First-principles data

monoclinic La2Ti2O7 (space group C2/m); r2SCAN; second-order elastic constant C44: 35.3 GPa; second-order elastic constant C55: 46.0 GPa; second-order elastic constant C66: 29.2 GPa; second-order elastic constant C15: -4.0 GPa; second-order elastic constant C25: 32.5 GPa; second-order elastic constant C35: 9.7 GPa